DFT results

Ba2Zn2P2O (C2/m), holes by HSE06 + SOC → Seebeck coefficient at 900 K (doping 1e+18 per cm³) 735 μV/K, Seebeck coefficient at 900 K (doping 1e+19 per cm³) 537 μV/K, Seebeck coefficient at 900 K (doping 1e+20 per cm³) 341 μV/K, Seebeck coefficient at 900 K (doping 1e+21 per cm³) 152 μV/K
RbBa2LaTe4 (P2/m) by HSE → theoretical band gap 1.59 eV
W2P3 (C2/m) by r²SCAN → states at Fermi level with spin-orbit coupling 0.32 per eV per atom, cohesive energy with spin-orbit coupling 5.45 eV/atom
Cs2ZnSnS4 (100) surface (C2/c) by r²SCAN+rVV10 → surface energy 0.37 J/m²
LiTaSiO5 (C2/c) by r²SCAN (remark: has imaginary modes) → electronic permittivity 3.48, refractive index 1.87, birefringence 0.145, reflectance below the gap 0.091, electronic polarisability 10.3 Å³ per formula unit, highest polar longitudinal frequency 1075 cm-1
K2InPuBr6 (P21/c) by r²SCAN+rVV10 shifted to the HSE06 gap → refractive index at long wavelengths 1.83, electronic permittivity 3.37, refractive index at 589 nm 1.89, birefringence at long wavelengths 0.025, birefringence at 589 nm 0.028, onset of direct absorption at 1 per μm 2.84 eV
wurtzite BAs (10-10) surface, BAs-terminated, with BAs beneath, from the bulk band edges by r²SCAN → surface electron affinity 3.33 eV
ZnSnAsP (I212121) by r²SCAN shifted to the HSE06 gap → refractive index at long wavelengths 3.32, electronic permittivity 11.0, refractive index at 589 nm 3.98, birefringence at long wavelengths 0.032, birefringence at 589 nm 0.066, onset of direct absorption at 1 per μm 1.22 eV
Ba2Pt4AgBi3 (P-4m2) by r²SCAN+rVV10 → formation energy -0.60 eV per atom
Ag3Ga3SiSe8 (P-4) by r²SCAN + SOC → undoped carriers of each sign (900 K) 6.5e+15 per cm³
Ti2Al0.5Sn0.5C (P63/mmc), random alloy by r²SCAN → mixing energy -25.9 meV/atom, interaction parameter -0.415 eV per shared site, density 5.24 g/cm³, volume above Vegard's law -0.4 %
LaBiO2Te (P21/m) by LDA (VWN) → theoretical band gap 1.37 eV
Ba2InNbO6 (Fm-3m), lanthanum substitutional on barium by r²SCAN with HSE06 band edges (remark: further charges may be stable) → zero phonon line (hole capture at charge 0) 4.30 eV, relaxation energy (hole capture at charge 0) 0.85 eV, mean phonon energy (hole capture at charge 0) 77 meV, lower bound on the Huang Rhys factor (hole capture at charge 0) 11.0, classical barrier to nonradiative capture (hole capture at charge 0) 3.47 eV, emission peak if radiative (hole capture at charge 0) 3.44 eV
Eu2Cr2O7 (C2/m) by r²SCAN+U → states at the Fermi level 0.84 per eV per atom
Ca2Sb2O5 (Pnma) by r²SCAN shifted to the HSE06 gap → refractive index at 589 nm (along a) 2.05, refractive index at 589 nm (along b) 2.19, refractive index at 589 nm (along c) 2.39
Fe3Co2Pt3Ni4 (Pm), neutral cobalt vacancy (next to 4 Fe, 5 Ni and 3 Pt), 24-atom cell by GGA-PBEsol → density of states within about 0.4 eV of the Fermi level 0.885 states/eV per atom, spin polarisation near the Fermi level -41.01 %, net spin moment of the cell 29.48 μB, largest spin moment on one atom 2.967 μB
Fe4Rh5Pd2 (C2/m) by r²SCAN → field gradient Vzz (Pd) -2.49 ×10²¹ V/m², field gradient's asymmetry (Pd) 0.18, quadrupole coupling size (Pd) 39.7 MHz, highest NQR line (Pd) 11.8 MHz
Sr2PdO3 (Immm) by r²SCAN (remark: has imaginary modes; without LO-TO splitting) → highest zone-center phonon frequency 624 cm⁻¹
Pb3Te2Br2 (C2/m), +1.5% biaxial strain in the (001) plane, other dimensions held by r²SCAN → median energy of the optical transitions 3.333 eV, energy relative to the unstrained cell 2.629 meV/atom, mean in-plane stress, positive in tension 0.746 GPa
Ti3NbCo4Cu2 (Amm2) by PET-OMat-S (machine-learned potential) (remark: doubtful: the cell and its end members may not have kept one structure) → energy of mixing from Ti2Co2Cu and Nb2Co2Cu in the P4/mbm structure 3.710 meV/atom
Ag2CuPTe4 (I-4) by r²SCAN + SOC (remark: The undoped crystal's own electrons and holes change the coefficient by 10 μV/K or more up to 10¹⁹ per cm³ at 300 K, up to 10²⁰ at 600 K and up to 10²⁰ at 900 K, and the second set's often at heavier doping and lower temperature too. Those values hang on the overlap, and on giving electrons and holes the same relaxation time. r2SCAN can close a real gap. HSE06 gives these bands a gap of 0.37 eV) → undoped Seebeck coefficient (300 K) -1 μV/K, undoped Seebeck coefficient (600 K) 12 μV/K, undoped Seebeck coefficient (900 K) 29 μV/K
Ca6RhAg2 (P-62m) by r²SCAN → interband ε2 (0.5 eV) 72, interband ε2 (0.75 eV) 56, interband ε2 (1 eV) 38, interband ε2 (1.25 eV) 23, interband ε2 (1.5 eV) 17, interband ε2 (2 eV) 10
ZrRhGe2 (Pbam) by r²SCAN → plasma frequency 2.02 eV, rms Fermi velocity 2.07 ×10⁵ m/s, resistivity times mean free path 27.0 ×10⁻¹⁶ Ω m², lowest plasma frequency 1.61 eV, highest plasma frequency 2.29 eV, resistivity times mean free path along best axis 23.2 ×10⁻¹⁶ Ω m²
W2N3 (P63/mmc), C substituting for N (3-fold site), 1 in 24 by HSE (remark: doubtful: it includes the strain energy of another functional's geometry) → substitution energy 2.25 eV